{"formula": "CsNb6Se8", "sg": "P-3", "xc": "r²SCAN+rVV10", "volume of the conventional unit cell (15 atoms) [Å³]": 315.9}
{"formula": "orthorhombic SiP", "xc": "r²SCANh", "conventional cell volume [Å³]": 1047, "number of formula units Z": 24}
{"formula": "BeW2O7", "sg": "R3", "xc": "r²SCAN", "volume of the unit cell (hexagonal axes) [Å³]": 504.0, "number of formula units Z": 3, "volume per atom [Å³]": 16.80}
{"formula": "LaNiGa3", "sg": "I4mm", "xc": "SOGGA", "unit cell volume (10 atoms) [Å³]": 180.6}
{"formula": "Ba2NiSi3", "sg": "P-62m", "xc": "r²SCAN", "cell volume [Å³]": 439.9, "number of formula units Z": 3}
{"formula": "Si2H6S", "sg": "P42nm", "xc": "r²SCAN+D4", "unit-cell volume [Å³]": 278.5, "number of atoms in the cell": 18}
{"formula": "Sn3Te2S2", "sg": "C2/m", "xc": "GGA-PBEsol", "unit-cell volume [Å³]": 397.2, "number of atoms in the cell": 14}
{"formula": "Cs2BaZnCdS4", "sg": "Cm", "xc": "optB88-vdW", "volume of the conventional unit cell (18 atoms) [Å³]": 553.8, "volume per atom [Å³]": 30.77}
{"formula": "MgPd5Se", "sg": "P4/mmm", "xc": "MS-B86bl", "unit cell volume [Å³]": 110.6, "number of atoms in the cell": 7}
{"formula": "FeNi3Si4", "sg": "R3", "xc": "r²SCAN", "unit cell volume (hexagonal axes) [Å³]": 261.6, "number of formula units Z": 3}
{"formula": "K24Ag7MgF48", "sg": "P-1", "xc": "r²SCAN", "volume of the conventional unit cell [Å³]": 1313, "number of formula units Z": 1}
{"formula": "Hf4CN3", "sg": "Pm-3m", "xc": "GGA-PBE", "volume of the conventional unit cell [Å³]": 95.80, "number of formula units Z": 1}